DFT results

## WYBaNaO<sub>6</sub> [F-43m]
DFT-HSE06 results
calculated energy gap: 3.97 eV

## rhombohedral sodium azide
PET-OMat-S (machine-learned potential) results
remark: without LO-TO splitting
highest optical phonon frequency at Γ: 2234 cm-1

## AgMn<sub>2</sub>LiAs<sub>2</sub> [P4<sub>2</sub>22]
DFT-r2SCAN results
maximal altermagnetic spin-splitting energy: 0.41 eV
mean altermagnetic band splitting: 0.072 eV
energy by which the lowest altermagnetic ordering is favored over its best non-AM competitor: 19.0 meV per magnetic atom

## LaCuOS [P4/nmm], temperature: 300, bands: hse06, carriers: holes, doping: 19
perturbation theory (r2SCAN) results
high-frequency dielectric constant used as input to AMSET: 6.7

## Au [Fm-3m]
DFT-PBE results
bulk modulus B<sub>0</sub>: 140 GPa
measured: bulk modulus 173.2 GPa (298 K, isothermal)

## GaSc<sub>2</sub>N<sub>3</sub> [P-3m1], +1% biaxial strain in the (0001) plane, other dimensions held
DFT-PBEsol results
E<sub>strain</sub>: 3.232 meV atom⁻¹
half-trace of the in-plane stress tensor (compression negative): 5.258 GPa

## Cs2AgYCl6 [Fm-3m]
GLLB-SC results
calculated energy gap: 6.48 eV

## wurtzite lithium fluoride, +2% biaxial strain in the (11-20) plane
PBE0@PBE results
calculated energy gap: 10.58 eV
measured: unstrained LiF (NaCl structure, Fm-3m): band gap 13.6 eV

## calcium chloride iodide [R-3m]
r2SCAN+rVV10 results
magnetic moment per atom: 0.00 μ_B/atom

## BiEu<sub>4</sub>SbO [I4mm]
r2SCAN+rVV10 results
rigidity modulus: 27.4 GPa
modulus of elasticity in tension: 69 GPa

## YWO4Br [P-1]
r2SCAN+rVV10 results
formation energy from the elements: -2.76 eV/atom

## FeScH<sub>3</sub> [Cmcm]
DFT-r2SCAN results
largest local moment: 1.07 μB
magnetization: 0.00 T
absolute value of the spin polarization at E<sub>F</sub>: 0.0 %
energetic preference for ferromagnetism over the lowest-lying alternative ordering: -9 meV per magnetic atom